Computed values

Q: What does DFT (r2SCAN) give for In2AlBN4 [I-4] (+1% uniaxial strain along [110])?
A: The energy relative to the unstrained structure is 0.870 meV per atom and the uniaxial tensile stress (negative in compression) is 2.611 GPa.

Task: estimate the PET-OMat-S (machine-learned potential) result for rutile GeO2 [P42/mnm, No. 136] (+0.5% [100] uniaxial strain).
Answer: energy relative to the unstrained structure 0.081 meV per atom and uniaxial tensile stress (negative in compression) 0.675 GPa

Task: estimate the CHGNet 0.3.0 (machine-learned potential) result for Y2In2GaN5 [R-3m] (-2.25% biaxial strain in the (10-10) plane).
Answer: energy relative to the unstrained structure 5.358 meV per atom and ⟨σ∥⟩ (tension positive) -3.426 GPa

Q: What does SevenNet-l3i5 (machine-learned potential) give for Ce2CuRuSi2 [P-4m2, No. 115] (under biaxial strain of +1.5% in the (001) plane, other dimensions fixed)?
A: The energy relative to the unstrained structure is 5.993 meV per atom and the ⟨σ∥⟩ (tension positive) is 3.201 GPa.

Task: estimate the DFT (PBEsol) result for Au12Zn3Cu [Im-3m, No. 229] (+2.4% equibiaxial strain in (001)).
Answer: energy relative to the unstrained structure 3.378 meV per atom and ⟨σ∥⟩ (tension positive) 1.262 GPa

Q: What does MEAM (force field) give for bcc Pb (+0.5% [001] uniaxial strain)?
A: The energy relative to the unstrained structure is 0.043 meV per atom and the uniaxial tensile stress (negative in compression) is 0.101 GPa.

Task: estimate the DFT (r2SCAN) result for MgCd5S6 [Cm, No. 8] (-3.6% equibiaxial strain in (010)).
Answer: energy relative to the unstrained structure 17.29 meV per atom and ⟨σ∥⟩ (tension positive) -3.014 GPa

Task: estimate the SOGGA result for Fe2Pd3Pt2Ni [Amm2] (-3% uniaxial strain along [010]) (remark: doubtful).
Answer: energy relative to the unstrained structure 12.10 meV per atom